[r2SCAN] 2H-copper scandium oxide, temperature: 300: share of the heat-carrying phonons' scattering that is by four-phonon collisions at 300 K by the Boltzmann equation in r2SCAN = 11.7 %, free path beyond which half of the heat is carried at 300 K by the Boltzmann equation in r2SCAN = 107.2 nm
[r2SCAN] Cs4B6Sb11 (F23), temperature: 300: share of the heat-carrying phonons' scattering that is by four-phonon collisions at 300 K by the Boltzmann equation in r2SCAN = 8.0 %, free path beyond which half of the heat is carried at 300 K by the Boltzmann equation in r2SCAN = 20.7 nm